Simulation summary

| formula | symmetry | theory | result |
|---|---|---|---|
| Ge2Sb2S2Te3 | Cm, #8 | PBE | cell volume 546.7 Å³; number of formula units Z 2; volume per atom 30.37 Å³ |
| Al4NAs2Sb | R3m, #160 | PBE | cell volume (hexagonal axes, 24 atoms) 517.3 Å³; volume per atom 21.55 Å³ |